DFT results

Q: What does PET-OMAD-S (machine-learned potential) give for BeCd3S4 [I-42m]?
A: The elastic constant C44 is 33.74 GPa, the Poisson's ratio (Hill average) is 0.334, the longitudinal speed of sound in a polycrystal is 4.680 km/s, the transverse speed of sound in a polycrystal is 2.339 km/s and the elastic Debye temperature is 280.9 K.

Task: estimate the MACE-MPA-0 (machine-learned potential) result for Nb2Cu3Al [P63/mmc].
Answer: elastic constant C44 61.49 GPa, Poisson's ratio (Hill average) 0.319, longitudinal speed of sound in a polycrystal 5.511 km/s, transverse speed of sound in a polycrystal 2.844 km/s and elastic Debye temperature 390.6 K

Task: estimate the SevenNet-0 (machine-learned potential) result for Au4Ag5 [I4/mmm].
Answer: elastic constant C44 14.16 GPa, Poisson's ratio (Hill average) 0.443, longitudinal speed of sound in a polycrystal 3.035 km/s, transverse speed of sound in a polycrystal 0.971 km/s and elastic Debye temperature 125.4 K

Task: estimate the PET-OMat-S (machine-learned potential) result for MgHgZn2S4 [I-42m].
Answer: elastic constant C44 33.44 GPa, Poisson's ratio (Hill average) 0.321, longitudinal speed of sound in a polycrystal 4.552 km/s, transverse speed of sound in a polycrystal 2.338 km/s and elastic Debye temperature 276.4 K

Task: estimate the PET-OMat-S+D3(BJ) (machine-learned potential) result for CdGa4Sb4Te [R3m].
Answer: elastic constant C44 20.40 GPa, Poisson's ratio (Hill average) 0.282, longitudinal speed of sound in a polycrystal 3.755 km/s, transverse speed of sound in a polycrystal 2.070 km/s and elastic Debye temperature 221.3 K

Task: estimate the PBEsol result for CsBaHgSb [F-43m].
Answer: elastic constant C44 16.00 GPa, Poisson's ratio (Hill average) 0.273, longitudinal speed of sound in a polycrystal 2.473 km/s, transverse speed of sound in a polycrystal 1.382 km/s and elastic Debye temperature 136.6 K

Q: What does vdW-DF-C09 give for W2MoRu [Fm-3m]?
A: The elastic constant C44 is 123.2 GPa, the Poisson's ratio (Hill average) is 0.355, the longitudinal speed of sound in a polycrystal is 5.353 km/s, the transverse speed of sound in a polycrystal is 2.540 km/s and the elastic Debye temperature is 343.3 K.

Task: estimate the MACE-MPA-0 (machine-learned potential) result for VTa2Si2 [P4/mbm].
Answer: elastic constant C44 173.6 GPa, Poisson's ratio (Hill average) 0.261, longitudinal speed of sound in a polycrystal 6.056 km/s, transverse speed of sound in a polycrystal 3.442 km/s and elastic Debye temperature 465.9 K

Q: What does PET-OMat-S (machine-learned potential) give for Ca2IrZnC [P4/mmm]?
A: The elastic constant C44 is 25.90 GPa, the Poisson's ratio (Hill average) is 0.264, the longitudinal speed of sound in a polycrystal is 4.701 km/s, the transverse speed of sound in a polycrystal is 2.663 km/s and the elastic Debye temperature is 323.7 K.

Task: estimate the PET-OMat-S (machine-learned potential) result for In6AlN7 [R3m].
Answer: elastic constant C44 51.40 GPa, Poisson's ratio (Hill average) 0.298 and Vickers hardness (empirical estimate) 8.875 GPa

Task: estimate the PET-OMat-S (machine-learned potential) result for NbB3 [R-3m].
Answer: elastic constant C44 83.95 GPa, Poisson's ratio (Hill average) 0.299, longitudinal speed of sound in a polycrystal 8.452 km/s, transverse speed of sound in a polycrystal 4.528 km/s and elastic Debye temperature 721.3 K

Task: estimate the PET-OMat-S (machine-learned potential) result for LaYS2 [R3m].
Answer: elastic constant C44 57.95 GPa, Poisson's ratio (Hill average) 0.264, longitudinal speed of sound in a polycrystal 5.209 km/s, transverse speed of sound in a polycrystal 2.949 km/s and elastic Debye temperature 340.5 K

Q: What does r²SCAN give for IrPdSi [F-43m]?
A: The elastic constant C44 is 58.35 GPa, the Poisson's ratio (Hill average) is 0.337, the longitudinal speed of sound in a polycrystal is 5.303 km/s, the transverse speed of sound in a polycrystal is 2.628 km/s and the elastic Debye temperature is 356.8 K.

Q: What does PET-MAD-S 1.6 (machine-learned potential) give for YIn2GaN4 [P3m1]?
A: The elastic constant C44 is 32.35 GPa, the Poisson's ratio (Hill average) is 0.347, the longitudinal speed of sound in a polycrystal is 5.701 km/s, the transverse speed of sound in a polycrystal is 2.760 km/s and the elastic Debye temperature is 372.8 K.

Q: What does MACE-MPA-0 (machine-learned potential) give for BaPbSn2O6 [P4/mmm]?
A: The elastic constant C44 is 77.47 GPa, the Poisson's ratio (Hill average) is 0.258, the longitudinal speed of sound in a polycrystal is 5.554 km/s, the transverse speed of sound in a polycrystal is 3.171 km/s and the elastic Debye temperature is 431.9 K.

Q: What does EAM (force field) give for Ti2W7 [P-3m1]?
A: The elastic constant C44 is 114.8 GPa, the Poisson's ratio (Hill average) is 0.278, the longitudinal speed of sound in a polycrystal is 5.071 km/s, the transverse speed of sound in a polycrystal is 2.813 km/s and the elastic Debye temperature is 368.0 K.

Q: What does PET-OMat-S (machine-learned potential) give for Ta2WSi2C5 [P3m1]?
A: The elastic constant C44 is 39.85 GPa, the Poisson's ratio (Hill average) is 0.346, the longitudinal speed of sound in a polycrystal is 5.798 km/s, the transverse speed of sound in a polycrystal is 2.812 km/s and the elastic Debye temperature is 405.4 K.

Task: estimate the HSE06 result for La2CuGe [Fm-3m].
Answer: elastic constant C44 27.70 GPa, Poisson's ratio (Hill average) 0.308, longitudinal speed of sound in a polycrystal 3.754 km/s, transverse speed of sound in a polycrystal 1.976 km/s and elastic Debye temperature 223.0 K

Q: What does PET-OMat-S (machine-learned potential) give for Li2SrSe2 [P-3m1]?
A: The elastic constant C44 is 27.49 GPa, the Poisson's ratio (Hill average) is 0.214, the longitudinal speed of sound in a polycrystal is 4.405 km/s, the transverse speed of sound in a polycrystal is 2.656 km/s and the elastic Debye temperature is 305.6 K.

Q: What does MACE-MPA-0 (machine-learned potential) give for In2Ga5Bi7 [R3m]?
A: The elastic constant C44 is 10.66 GPa, the Poisson's ratio (Hill average) is 0.346, the longitudinal speed of sound in a polycrystal is 2.785 km/s, the transverse speed of sound in a polycrystal is 1.352 km/s and the elastic Debye temperature is 139.2 K.

Task: estimate the r²SCAN result for Ir7Ni [Fm-3m].
Answer: elastic constant C44 254.9 GPa, largest spin moment on one atom 1.107 μB, Poisson's ratio (Hill average) 0.248, longitudinal speed of sound in a polycrystal 5.535 km/s, transverse speed of sound in a polycrystal 3.203 km/s and elastic Debye temperature 439.4 K

Task: estimate the PET-MAD-S 1.6 (machine-learned potential) result for Pb2SnS2Se [I4/mmm].
Answer: elastic constant C44 13.44 GPa, Poisson's ratio (Hill average) 0.297, longitudinal speed of sound in a polycrystal 3.550 km/s, transverse speed of sound in a polycrystal 1.906 km/s and elastic Debye temperature 211.4 K

Task: estimate the MACE-MPA-0 (machine-learned potential) result for MgCdZn2O4 [I-4m2].
Answer: elastic constant C44 71.93 GPa, Poisson's ratio (Hill average) 0.322, longitudinal speed of sound in a polycrystal 6.051 km/s, transverse speed of sound in a polycrystal 3.104 km/s and elastic Debye temperature 464.9 K

Q: What does PET-OMat-S (machine-learned potential) give for Ti2NbMg [P4/mmm]?
A: The elastic constant C44 is 44.41 GPa, the Poisson's ratio (Hill average) is 0.338, the longitudinal speed of sound in a polycrystal is 4.634 km/s, the transverse speed of sound in a polycrystal is 2.290 km/s and the elastic Debye temperature is 287.9 K.